At the DFT (r2SCAN) level, Bi4TeS2 (R3m) shows a density of 7.72 g/cm³, an energy above competing phases of 27 meV/atom, a cohesive energy of 2.72 eV/atom and a states at Fermi level of 0.04 per eV per atom. When Bi4TeS2 (joseite A, R-3m) is measured, the density is 8.1 g/cm³ (natural mineral).

According to DFT (PBE), alpha-boron has a density of 2.48 g/cm³, an energy above competing phases of 0 meV/atom and a cohesive energy of 6.25 eV/atom. Experiment gives B (phase not stated) a cohesive energy of 560 kJ/mol (standard enthalpy of atomisation). Experiment gives B (β-rhombohedral, R-3m) a density of 2.34 g/cm³ (grown with N2, under 0.2 wt% N).

At the r²SCAN+U level, NiUO₄ (Imma, orthorhombic) shows a density of 8.24 g/cm³ and an energy above competing phases of 10 meV/atom.

At the DFT (r2SCAN) level, Ba₂AgBi (Fm3̄m, cubic) shows a density of 6.58 g/cm³, an energy above competing phases of 52 meV/atom and a cohesive energy of 3.10 eV/atom.

According to DFT (r2SCAN), KCoFeS2 (I-4m2) (no spin) has a density of 4.31 g/cm³, a cohesive energy of 3.82 eV/atom and a states at Fermi level of 0.68 per eV per atom.

At the r²SCAN+rVV10 level, Lu₃Cu₄Si₄ (Immm, orthorhombic) shows a density of 8.59 g/cm³, an energy above competing phases of -28 meV/atom, a cohesive energy of 5.18 eV/atom and a states at Fermi level of 0.19 per eV per atom.

At the DFT (PBEsol) level, TiW₂B₄ (Immm, orthorhombic) shows a density of 11.54 g/cm³ and a states at Fermi level of 0.32 per eV per atom.

According to DFT (r2SCAN), CaAsO2I (Cmcm) has a density of 4.77 g/cm³ and a cohesive energy of 4.24 eV/atom.

At the r²SCAN+rVV10 level, MgZnSbN₃ (Cmc2₁, orthorhombic) shows a density of 5.37 g/cm³, an energy above competing phases of 40 meV/atom and a cohesive energy of 3.73 eV/atom.

According to r²SCAN+rVV10, Li₂MgBi (Fm3̄m, cubic) has a density of 4.98 g/cm³, an energy above competing phases of 155 meV/atom, a cohesive energy of 2.25 eV/atom and a states at Fermi level of 0.32 per eV per atom.

At the rev-vdW-DF2 level, SbNS2F6 (C2/m) shows a density of 3.08 g/cm³ and an energy above competing phases of 54 meV/atom.

At the DFT (r2SCAN) level, Ba₂InBSe₅ (Pmc2₁, orthorhombic) shows a density of 4.83 g/cm³, an energy above competing phases of 16 meV/atom and a cohesive energy of 4.17 eV/atom.

At the DFT (r2SCAN) level, BaSr(BH₄)₃Cl (Cmcm, orthorhombic) shows a density of 2.16 g/cm³ and a cohesive energy of 3.51 eV/atom.

At the r²SCAN+D4 level, zinc tantalate (ZnTa₂O₆) (P4₂/mnm, tetragonal) shows a density of 8.47 g/cm³.

According to r²SCAN+rVV10, KGe₂Cl₅ (I4/mcm, tetragonal) has a density of 2.95 g/cm³, an energy above competing phases of 8 meV/atom and a cohesive energy of 3.27 eV/atom.

At the DFT (r2SCAN) level, TaCoAs (Pnma, orthorhombic) shows a density of 12.65 g/cm³, a cohesive energy of 5.56 eV/atom and a states at Fermi level of 0.40 per eV per atom.

At the r²SCAN+D4 level, CuHS (Pmn2₁, orthorhombic) shows a density of 3.73 g/cm³ and an energy above competing phases of 39 meV/atom.

According to DFT (r2SCAN), TaFeSi (Pnma, orthorhombic) (spin-restricted) has a density of 11.14 g/cm³, a cohesive energy of 6.24 eV/atom and a states at Fermi level of 0.711 per eV per atom.

At the DFT (r2SCAN) level, SrYbRh₄ (F4̄3m, cubic) shows a density of 10.27 g/cm³, a cohesive energy of 4.69 eV/atom and a states at Fermi level of 1.873 per eV per atom.

According to DFT (r2SCAN), CsPbO(CO₃) (P6̄, hexagonal) has a density of 5.71 g/cm³, an energy above competing phases of 88 meV/atom, a cohesive energy of 4.68 eV/atom and a states at Fermi level of 0.07 per eV per atom.

According to DFT (r2SCAN), NbMoO₅(OH) (P1, triclinic) has a density of 4.30 g/cm³, an energy above competing phases of 30 meV/atom and a cohesive energy of 5.69 eV/atom.

According to DFT (r2SCAN), CaCl₂F₁₂ (P4/nbm, tetragonal) has a density of 2.74 g/cm³, an energy above competing phases of 155 meV/atom and a cohesive energy of 2.24 eV/atom.

According to r²SCAN+rVV10, RbSc₂SbSe₅ (P2₁/m, monoclinic) has a density of 4.55 g/cm³, an energy above competing phases of 7 meV/atom and a cohesive energy of 4.31 eV/atom.

At the LAK level, Li₃AlP₂ (I4̄2d, tetragonal) shows a density of 1.88 g/cm³ and an energy above competing phases of 13 meV/atom. When Li3AlP2 (orthorhombic) is measured, the density is 1.866 g/cm³ (X-ray density).

According to r²SCAN+rVV10, BaNiAs (P6̄m2, hexagonal) has a density of 6.37 g/cm³, an energy above competing phases of 79 meV/atom, a cohesive energy of 4.22 eV/atom and a states at Fermi level of 0.79 per eV per atom.

At the DFT (r2SCAN) level, NaAuTe (P6₃/mmc, hexagonal) shows a density of 7.22 g/cm³, an energy above competing phases of 13 meV/atom, a cohesive energy of 2.87 eV/atom and a states at Fermi level of 0.03 per eV per atom.

According to r²SCAN+rVV10, gray arsenic (R3̄m, rhombohedral) has a density of 5.67 g/cm³, an energy above competing phases of 0 meV/atom, a cohesive energy of 3.06 eV/atom and a states at Fermi level of 0.09 per eV per atom. When As (R-3m) is measured, the density is 5.72 g/cm³ (grey metallic (rhombohedral)) and the cohesive energy is 2.957 eV per atom (0 K).

At the DFT (PBE) level, NdNiSb (P6₃/mmc, hexagonal) shows a density of 7.84 g/cm³, an energy above competing phases of 19 meV/atom and a states at Fermi level of 0.50 per eV per atom.

At the DFT (r2SCAN) level, Ag₂Nb₄O₁₁ (C2/m, monoclinic) shows a density of 5.65 g/cm³, an energy above competing phases of 18 meV/atom and a cohesive energy of 6.09 eV/atom.

According to r²SCAN+rVV10, lead bromochloride (PbBrCl) (Pnma, orthorhombic) has a density of 6.58 g/cm³, an energy above competing phases of -18 meV/atom and a cohesive energy of 3.24 eV/atom.

At the DFT (r2SCAN) level, CaCu₄P₂ (P4₂/mnm, tetragonal) shows a density of 5.96 g/cm³, an energy above competing phases of -24 meV/atom, a cohesive energy of 4.00 eV/atom and a states at Fermi level of 0.17 per eV per atom.

According to DFT (r2SCAN), LaOBr (P4/nmm) has a density of 5.95 g/cm³, an energy above competing phases of -161 meV/atom and a cohesive energy of 6.00 eV/atom. When LaOBr (P4/nmm) is measured, the density is 6.11 g/cm³ (PbFCl type, X-ray density from lattice constants, X-ray diffraction).